{"formula": "IrGa2", "sg": "P-62m", "xc": "r2SCAN", "density of states within about 0.4 eV of the Fermi energy [states/eV per atom]": 0.273}
{"formula": "La4CuO7", "sg": "C2/m", "case": "+0.8% axial strain in the [100] direction", "xc": "MACE-MPA-0 (machine-learned potential)", "strain energy per atom [meV per atom]": 0.369, "stress along the uniaxial loading direction (positive for tension) [GPa]": 0.953}
{"formula": "HfWN", "sg": "P4/nmm", "xc": "BEEF-vdW", "lowest Γ-point phonon frequency excluding acoustic modes (imaginary reported as negative) [cm⁻¹]": 107.8}
{"formula": "Co4NiCu5", "sg": "Cm", "xc": "PET-OMat-S (machine-learned potential)", "mean atomic volume [Å³/atom]": 11.3}
{"formula": "HfMo3Mn8", "sg": "P3m1", "xc": "r2SCAN", "calculated bandgap [eV]": 0.00}
{"formula": "C12H16B2CaO6", "sg": "P-1", "xc": "r2SCAN+rVV10", "elastic tensor component C45 [GPa]": 0.7, "elastic tensor component C46 [GPa]": 0.6, "elastic tensor component C56 [GPa]": -1.8}
{"formula": "SnSi5", "sg": "P3m1", "case": "-1.5% biaxial strain in the (0001) plane", "xc": "GFN1-xTB (tight binding)", "strain energy per atom [meV per atom]": 5.285, "average in-plane stress (tensile positive) [GPa]": -2.373}
{"formula": "ZnPtTeO6", "sg": "P4_2nm", "xc": "r2SCAN", "remark": "signs depend on the cell's orientation", "piezo constant e15 [C/m²]": 0.21, "piezo constant e31 [C/m²]": 0.04, "piezo constant e33 [C/m²]": -0.12}
{"formula": "Cd2Ge2As3P", "sg": "C2", "case": "cobalt substitutional on germanium (Co_Ge)", "xc": "r2SCAN+rVV10 with HSE06 band edges", "ZPL position for hole capture by a center of charge -2 [eV]": 0.60, "Franck–Condon relaxation energy on hole trapping by the -2 charge state [eV]": 0.04, "peak emission energy Eem for hole capture at charge -2 (if radiative) [eV]": 0.55, "emission bandwidth at 300 K for hole capture by a center of charge -2 [eV]": 0.11}
{"formula": "Ca10(PO4)6Se", "sg": "P-3", "xc": "r2SCAN", "G [GPa]": 45, "elastic modulus [GPa]": 116}
{"formula": "GdCo2Si2", "sg": "I4/mmm", "xc": "r2SCAN", "density of states within about 0.4 eV of the Fermi energy [states/eV per atom]": 0.493, "maximum phonon frequency at Γ (simulation cell) [cm⁻¹]": 399.9, "largest atomic spin magnetic moment [μ_B]": 7.171}
{"formula": "Rb3Ho2BiS6", "sg": "C2/m", "xc": "r2SCAN+rVV10", "enthalpy of formation [eV atom⁻¹]": -1.77}